Simulation summary

Crystal; Space group; Theory; ΔH_f [eV atom⁻¹]
Hf2 S3 Se3 V1; No. 156; r²SCAN+rVV10; -1.46